First-principles data

formula  symmetry  theory  remark  result
FeRu$_{3}$Zn$_{12}$  #38  r²SCAN  doubtful  unit-cell volume (Z = 2) 428.8 Å³; volume per atom 13.40 Å³
In$_{3}$BN$_{3}$P  #156  GGA-PBEsol  -  unit cell volume 117.3 Å³; number of atoms in the cell 8
SbGaO$_{3}$  #160  r²SCAN  -  unit cell volume (hexagonal axes) 189.8 Å³; number of atoms in the cell 15
NiAs-type ScTe  -  PW91  -  unit cell volume (Z = 2) 102.4 Å³
Al$_{5}$AgS$_{8}$  #216  r²SCAN  -  unit cell volume 1037 Å³; number of formula units Z 4
Na$_{2}$SnSiO$_{5}$  #129  r²SCAN  -  unit-cell volume 221.6 Å³; number of formula units Z 2; volume per atom 12.31 Å³
YZrCu$_{2}$  #225  rev-vdW-DF2  -  cell volume V (16 atoms) 300.3 Å³
V$_{5}$As$_{4}$  #87  r²SCAN  -  conventional cell volume 278.1 Å³; number of formula units Z 2